Calculated properties

formula; space group; method; Ca NQCC (absolute value) [MHz]; max. NQR freq. (Ca) [MHz]
Zn3CaBa2Ge4; #115; r2SCAN meta-GGA; 1.24; 0.265